formula	symmetry	method	isochoric heat capacity (50 K) [J/(mol K)]	isochoric heat capacity (100 K) [J/(mol K)]	isochoric heat capacity (200 K) [J/(mol K)]	isochoric heat capacity (298 K) [J/(mol K)]	isochoric heat capacity (600 K) [J/(mol K)]	isochoric heat capacity (1000 K) [J/(mol K)]
orthorhombic Sr2La2O5 (strontium lanthanum oxide)	Cmce	r2SCAN	46.8	110.7	174.6	198.0	216.9	221.4
trigonal BaCoO2 (barium cobalt oxide)	P3121	r2SCAN+U	23.6	50.0	76.0	86.4	96.0	98.4
Ag3BiTe3	R-3	r2SCAN+rVV10	112.0	153.3	168.7	172.2	173.6	174.3
Sr3GaP3	Cmce	r2SCAN+rVV10	52.5	110.6	151.9	163.8	171.5	173.6
Li3AuO3	P42/mnm	r2SCAN	18.2	43.4	95.9	128.1	160.3	169.4
ZnCrP2O7	P-1	r2SCAN+U	29	76	142	180	238	258
orthorhombic LaPd intermetallic	Cmcm	r2SCAN	31.4	44.0	48.2	49.2	49.8	49.8
CeCo4B4-type YRh4B4	-	r2SCAN	38.7	92.7	155.7	185.4	212.4	219.6
ScInF6	R-3	r2SCAN	38.4	88.8	144.0	168.0	190.4	196.0
tetragonal ordered Sr0.5Ca0.5Te2	P4/nbm	r2SCAN+rVV10	39.3	61.2	70.8	72.9	74.4	74.7
orthorhombic LiMg2ReN4 (lithium magnesium rhenium nitride)	Pmn21	r2SCAN	15.2	48.0	106.4	140.0	179.2	192.0
AgCuZnF6	P-31c	r2SCAN	45.0	103.5	170.1	196.2	216.9	221.4
Ti2CN	R-3m	r2SCAN	2.8	18.4	50.8	70.4	90.8	96.4
Ag2HgSiSe2S2	Fmm2	r2SCAN	82.4	129.6	169.6	184.0	195.2	197.6
orthorhombic Al4VO7 (aluminum vanadium oxide)	Cmcm	r2SCAN+U	17	64	143	196	264	286
AgMnInTe3	Cm	r2SCAN+rVV10	75.0	117.6	139.8	145.2	148.8	149.4